compound, symmetry, system, method, remark, result
corundum (Al2O3), -, Ga_Al–V_Al, DFT-HSE06, Ga_Al–v_Al can rearrange into a lower defect; another spin is within 0.1 eV, total magnetic moment in charge state 0 1 μB
quartz (SiO2), "P3221, No. 154", Zr_Si–Li_i, DFT-HSE06, the host may rearrange around Zr_Si–Li_i(-1), total magnetic moment in charge state -1 0 μB
HfO2, Pca21, C on O's site next to Si on Hf's site, DFT-HSE06, -, total magnetic moment in charge state +4 0 μB; total magnetic moment in charge state +2 0 μB; total magnetic moment in charge state +1 1 μB; total magnetic moment in charge state -2 0 μB